Calculations on Ti2Te3 (100) in #11 (Te-terminated, with Ti beneath) with r²SCAN+rVV10 yield a surface energy σ of 0.70 J/m². With DFT-r2SCAN, we obtain for Ta2NbB2 (101) in #65 a surface energy σ of 2.94 J/m². Calculations on CaCuSi2 (111) in #63 with DFT-r2SCAN yield a surface energy σ of 0.99 J/m². Calculations on LaGaSn (010) in #63 with r²SCAN+rVV10 yield a surface energy σ of 0.67 J/m². Calculations on BaAgIn4 (100) in #63 with DFT-r2SCAN yield a surface energy σ of 0.55 J/m². With DFT-HSE06, we obtain for CoPd2 (100) in #12 (9.7 Å thick film) (remark: doubtful: it includes the strain energy of another functional's geometry) a surface energy σ of 1.47 J/m². Calculations on the (100) surface of VMn7Co4Zn2Ga2 in P-42m with DFT-r2SCAN yield a surface energy σ of 1.98 J/m². Calculations on the (110) surface of Nd3Ni6Ga2 in Im-3m (no spin) with DFT-r2SCAN yield a surface energy σ of 1.21 J/m².